Simulation summary

Formula, Space group, Case, Functional, Remark, Result
ScZrGe, P4/nmm, -, r2SCAN, -, ρ × λ (worst axis) 41.7 ×10⁻¹⁶ Ω m²
BiAl2Se4, P4/nnc, holes, HSE06 + SOC, -, Seebeck coefficient α for a doping density of 1e+18/cm³ at 600 K 766 μV K⁻¹; Seebeck coefficient α for a doping density of 1e+19/cm³ at 600 K 568 μV K⁻¹; Seebeck coefficient α for a doping density of 1e+20/cm³ at 600 K 370 μV K⁻¹; Seebeck coefficient α for a doping density of 1e+21/cm³ at 600 K 172 μV K⁻¹
SrAl2Te4, Cccm, -, r2SCAN+rVV10, -, ∂Eg/∂p -39.1 meV/GPa; calculated dE_g/d ln V 1.09 eV; calculated hydrostatic deformation potential of the lowest direct gap (dE/d ln V) 0.47 eV; modulus of hydrostatic compression 27.9 GPa
C7H11NO8Sr, P-1, -, r2SCAN+rVV10, -, per-atom electron population of the occupied C(2p) states 2.5; occupied C 2p band center relative to the valence band maximum -4.71 eV; per-atom electron population of the occupied O(2p) states 4.9; occupied O 2p band center relative to the valence band maximum -2.86 eV; per-atom electron population of the occupied N(2p) states 3.6; occupied N 2p band center relative to the valence band maximum -3.53 eV
Y2Mn3CoSi4, P-4m2, -, PBEsol, -, elastic stiffness constant C13 114.3 GPa; elastic stiffness constant C33 205.1 GPa; elastic stiffness constant C44 102.2 GPa; highest spin magnetic moment among all atomic sites 2.002 μB; Poisson's ratio (Hill) 0.283; polycrystalline P-wave velocity 6.583 km s⁻¹
FrLiMnSe2, I-4m2, -, r2SCAN+rVV10, -, cell volume per atom 27.0 Å^3/atom
Zr2PdAl3, R-3m, -, r2SCAN, "metallic, and in good metals electrons carry most of the heat", "electronic thermal conductivity from the Wiedemann–Franz law at room temperature 19 W/mK; bulk-to-shear modulus ratio 1.60; speed of longitudinal sound waves 6.42 km s⁻¹; transverse wave speed cT 3.75 km s⁻¹; Debye-averaged speed of sound 4.16 km s⁻¹; Debye characteristic temperature 478 K; κph,min 1.2 W/mK"
PdNiSi2, Cm, -, HSE06, -, electronic density of states near the Fermi level (within about 0.2 eV) 0.343 states/eV per atom; average band velocity magnitude at EF 7.016 10⁵ m/s